Computed values

We ran HSE06+SOC on electrons in AgO [I41/a] and found that its thermoelectric power (TEP) at 300 K with doping of 1e+18 per cubic centimetre is -615 μV/K, its thermoelectric power (TEP) at 300 K with doping of 1e+19 per cubic centimetre is -417 μV/K, its thermoelectric power (TEP) at 300 K with doping of 1e+20 per cubic centimetre is -221 μV/K and its thermoelectric power (TEP) at 300 K with doping of 1e+21 per cubic centimetre is -61 μV/K. We ran r2SCAN+rVV10 shifted to the HSE06 gap on C₁₆H₁₄Cl₂CuN₄S₂ [#14] and found that its refractive index in the long-wavelength limit is 1.84, its ε∞ is 3.40, its index of refraction n for 589 nm light is 1.90, its optical anisotropy Δn in the long-wavelength limit is 0.155, its 589 nm birefringence is 0.172 and its Abbe coefficient is 21. When MnSc₂Se₂S₂ [#8] is calculated with r2SCAN, the me*[010] is 0.36 m_e, the effective electron mass at 8° to the ab-plane normal is 1.5 m_e and the effective mass mn* for electrons 8° away from the a axis is 3.6 m_e. We ran PBEsol on ordered Ga₀.₅Al₀.₅N [#166] (at p = 3 GPa) (remark: without LO-TO splitting) and found that its top zone-centre optical mode is 766 cm⁻¹. When orthorhombic PdS₂ is calculated with r2SCAN+rVV10, the percent change in lattice parameter a per 1% change in volume is 0.03, the percent change in lattice parameter b per 1% change in volume is 0.05 and the percent change in lattice parameter c per 1% change in volume is 0.92. When K₂BaMgI₆ (potassium barium magnesium iodide) [#36] is calculated with r2SCAN, the formation energy from the elements is -1.7 eV per atom. We ran r2SCAN on the Mn-Co-Ni-Ga compound MnCo₂NiGa₄ [#166] and found that its Im ε_inter at ħω = 3 eV is 12 and its Im ε_inter at ħω = 5 eV is 9.6. We ran r2SCAN+rVV10 on 2H-MoTe₂ [#194] (sheared by +2.4% between the [11-20] and [0001] axes) and found that its lowest zone-center optical phonon frequency (negative if imaginary) is 22.26 cm⁻¹. When the La-Zn compound La₂Zn [#139] is calculated with r2SCAN, the compression modulus is 36 GPa. We ran r2SCAN on Ba2Au4InGe3 [P-4m2] and found that its optical absorption per unit volume of a small spherical particle in water between 400 and 700 nm is 21 μm²/μm³ and its optical absorption per unit volume of a small spherical particle in water between 700 and 1350 nm is 6.6 μm²/μm³. We ran r2SCAN on FrAgGeO3 [C2/m] and found that its Bader volume averaged over Fr sites is 43.6 Å^3, its Bader volume averaged over Ag sites is 27.0 Å^3, its Bader volume averaged over Ge sites is 8.6 Å^3 and its Bader volume averaged over O sites is 18.0 Å^3. When a V(110)/HfO₂(−111) (baddeleyite type) stack is calculated with r2SCAN+rVV10 with HSE06 band edges, the φBn is 1.66 eV. We ran strained cells' levels (r2SCAN, without spin-orbit coupling) on gamma-Mg₂GeO₄ and found that its deformation potential Ξ of the conduction band is 5.9 eV. We ran r2SCAN+rVV10 on SnP2Se3S3 [R3] (at 300 K) and found that its 3rd-order/2nd-order force ratio in percent for thermal displacements with classical statistics is 17, its percentage contribution of four-phonon processes to the scattering of heat-carrying phonons is 8 and its off-diagonal contribution to lattice thermal conductivity in percent is 2. We ran rev-vdW-DF2 on TiSOCl₆ [#2] (-2% biaxial strain parallel to (001)) (remark: doubtful) and found that its mh* (harmonic average over directions) is 2.394 m_e. We ran r2SCAN on La₄Pd₁₂Ge (lanthanum palladium germanide) [#229] and found that its optical absorption per unit volume of a small spherical particle in water between 400 and 700 nm is 11 μm²/μm³ and its optical absorption per unit volume of a small spherical particle in water between 700 and 1350 nm is 6.1 μm²/μm³. We ran r2SCAN+rVV10 on Sr3TaP4 [Pnma] and found that its average volume per atom is 26 Å3/atom. We ran rMS-RPBEl on the Zr-Ti-Ag compound Zr₄TiAg [#123] and found that its near-Fermi-level density of states (DOS, window half-width ≈ 0.2 eV) is 1.202 states/eV per atom. We ran HSE06 on a V_Se center in ordered Sr₀.₅Ca₀.₅Te₀.₅Se₀.₅ [#160] (remark: further charges may be stable) and found that its transition level ε(+2/+1) measured from the VBM is 0.96 eV, its transition level ε(+2/+1) measured down from the CBM is 1.45 eV, its transition level ε(+1/0) measured from the VBM is 1.86 eV and its transition level ε(+1/0) measured down from the CBM is 0.55 eV. When NiPtTeO₆ [#102] is calculated with r2SCAN+U, the energy separation to the next valence band of the same spin is 0.00 eV. When CsMn2GeCl8 [P-3] is calculated with r2SCAN+U+rVV10, the formation energy from the elements is -1.4 eV per atom. When Sr₂CrNbO₆ (strontium chromium niobium oxide) [#225] (collinear AFM, moments changing sign from one (001) plane to the next) is calculated with r2SCAN, the largest local spin magnetic moment μ_spin is 2.724 Bohr magnetons. We ran r2SCAN+U shifted to the HSE06 gap on KMnScF₆ (potassium manganese scandium fluoride) [#163] and found that its optical absorption edge at 1 μm⁻¹ (direct transitions only) is 6.03 eV, its calculated energy difference ΔE (absorption onset minus band gap) is 0.32 eV, its optical absorption edge at 10 μm⁻¹ (direct transitions only) is 9.19 eV, its direct-transition absorption coefficient α(589 nm) is 0.00 per μm and its ideal solar cell efficiency for a 0.5 μm thick absorber with direct absorption only is 0.0 %. We ran r2SCAN on the Nb-W-Rh compound Nb₂WRh₉ [#123] and found that its formation energy from the elements is -0.5 eV per atom. We ran PBEsol on the Mo-Ag compound Mo₃Ag [#71] and found that its calculated energy band gap is 0.0 eV. We ran r2SCAN+rVV10 on a dilute Si dopant in La-Ti-Bi compound La₃TiBi₅ [#193] (remark: it replaces Bi; with a chemical potential of -0.22 eV for the replaced atom) and found that its solution energy E_sol (elemental solute reference) is 0.54 eV. We ran r2SCAN on Au₂InGe (gold indium germanide) [#166] and found that its Fermi-level density of states is 0.40 per eV per atom. When W₆₈Ta₂₁Si₁₁ metallic glass is calculated with r2SCAN (remark: a learned potential made the glass; this method failed its lab check), the κ_tot at 600 K is 9.81 W/m-K. We ran r2SCAN+SOC on holes in LiIn(IO₃)₄ [#2] (remark: The holes are so heavy that they may hop rather than move in bands, which the calculation assumes) and found that its maximum S²σ/τ at 300 K is 5.9 ×10¹⁰ W/(m K² s), its maximum S²σ/τ at 600 K is 8.7 ×10¹⁰ W/(m K² s) and its maximum S²σ/τ at 900 K is 11 ×10¹⁰ W/(m K² s). When Mn₂MoN (manganese molybdenum nitride) [#160] (+2% biaxial (11-20) strain at constant perpendicular cell length) is calculated with HSE06, the magnetic moment per atom is 1.3 μB/atom. When BaCuGe [P-6m2] is calculated with r2SCAN, the bare intraband plasma frequency ħω_p is 4.19 eV, the lowest of the three principal unscreened plasma energies is 1.39 eV, the lowest bulk plasmon energy is 2.79 eV, the above-plasmon transparency window width is 0.00 eV, the plasmonic quality factor −ε1/ε2 at 633 nm is 0.81 and the absorptance averaged over the solar spectrum in the opaque limit is 43 %. We ran MACE-MPA-0 (machine-learned potential) on ordered SnS₀.₄Se₀.₂Te₀.₄ [#12] and found that its formation energy from the elements is -0.4 eV per atom.